Calculated properties

crystal, method, result
Pnma SrRuO3(100) on Fm-3m CaF2(110), r2SCAN+rVV10, minimum distance across the interface d_min 2.12 angstrom; interface dipole potential 3.38 eV
Im-3m K(110) on P3221 SiO2(10-10), r2SCAN+rVV10, minimum distance across the interface d_min 2.51 angstrom
TiN(100) grown on CdAs2O6(10-10), r2SCAN+rVV10, minimum distance across the interface d_min 1.72 angstrom; interface dipole potential -3.98 eV
Li(110) grown on Mg2V2O7(001), r2SCAN+rVV10, minimum distance across the interface d_min 1.80 angstrom; interface dipole potential -1.08 eV
NbAs(101) grown on SnF3(110), r2SCAN+rVV10, minimum distance across the interface d_min 2.02 angstrom; interface dipole potential -0.79 eV